Task: estimate the r²SCAN result for Na2Cd3Cl8 (R-3m).
Answer: net moment 0.00 μB per formula unit

Task: estimate the r²SCAN result for TiNb2O7 (C2/m).
Answer: net moment 0.00 μB per formula unit

Q: What does r²SCAN+D4 give for Si2Te3 (R-3m)?
A: The net moment is 0.00 μB per formula unit.

Task: estimate the r²SCAN result for Cr6Rh5Pt (Immm) (remark: other calculations of this phase find no net moment).
Answer: net moment 13.47 μB per formula unit

Task: estimate the r²SCAN result for Mo5O14Cl2 (Cm).
Answer: net moment 0.00 μB per formula unit

Task: estimate the r²SCAN+rVV10 result for Ga2Se2S (Cc).
Answer: net moment 0.00 μB per formula unit

Q: What does r²SCAN give for Mg2WMo2O8 (Cmc21)?
A: The net moment is 0.00 μB per formula unit.

Task: estimate the GGA-PBE result for TaCr7Co4As12 (Pm) (remark: another spin order may be lower).
Answer: net moment 15.24 μB per formula unit